DFT results

Formula & Space group & System & Method & Directionally averaged phonon thermal conductivity at 300 K calculated with PBEsol [W/(m·K)] \\
\hline
ScGaO3 & R3c, #161 & temperature: 300 & Boltzmann equation in PBEsol & 9.27 \\
IrAsSe & P2_13, #198 & - & Boltzmann equation in PBEsol & 28.2 \\